At the r2SCAN+rVV10 level, tetragonal Mg2MnN2 (I4/mmm, no. 139) shows a density ρ of 2.70 g cm⁻³, an E_hull (compound itself excluded from the hull) of 219 meV per atom and an E_coh of 3.97 eV per atom.
According to r²SCAN, Ag3Sb (Cmcm) has a calculated electronic band gap of 0.00 eV. As measured, Ag3Sb (phase not stated) has a band gap of 0 eV (metallic, no gap).